formula	symmetry	theory	result
cubic CsSrIrH₆	F4̄3m	rev-vdW-DF2	volume of the unit cell 548.0 Å³; number of atoms in the cell 36; volume per atom 15.22 Å³
cubic Lu₃Sb₅O₁₂	I4̄3m	DFT-r2SCAN	unit cell volume (Z = 4) 1214 Å³
D011 nickel trialuminide	-	DFT-r2SCAN	unit-cell volume 229.1 Å³; number of formula units Z 4
tetragonal Y₅GeS₄	I4/m	r²SCAN+rVV10	unit cell volume (Z = 2) 437.0 Å³